First-principles data

DFT (r2SCAN) gives pyrite-type ZnSe2 a unit cell volume of 250.9 Å³ and a number of atoms in the cell of 12.